First-principles data

With a learned potential, on a structure that the potential relaxed and DFT didn't, we obtain for Ni5Si8 in Pm-3m, no. 221 a MLIP-relaxed volume (no DFT relaxation) of 12.52 A^3/atom, a formation energy from a machine-learning potential on its own relaxed structure without DFT relaxation of -0.242 eV/atom and a ΔE_MLIP vs. competing phases (MLIP-relaxed, not DFT-relaxed) of 126 meV per atom.
Calculations on delafossite LaCuO2 in R-3m, no. 166 with r2SCAN yield a crystal density of 5.38 g/cc, a signed distance to the hull of all other phases (positive above) of 19 meV per atom and an E_coh of 5.87 eV/atom.
Calculations on InTe (indium monotelluride) in R-3m, no. 166 (temperature: 600 K) with r2SCAN+rVV10 yield a median mean free path of heat carriers of 39 nm, a thermal-conductivity-weighted median phonon group velocity of 1.5 km/s and a median phonon lifetime (heat-carrying modes) of 25 ps.
Calculations on Hf2GaN in P63/mmc, no. 194 (+0.5% [1-100] uniaxial strain) with r2SCAN yield a volume of 15 A^3/atom.